| crystal | symmetry | system | theory | initial-state BE shift [eV] |
|---|---|---|---|---|
| LaIr₃P₂ | #12 | La 3d XPS peak, reference: fcc lanthanum, in space group 225 | DFT-r2SCAN | -1.20 |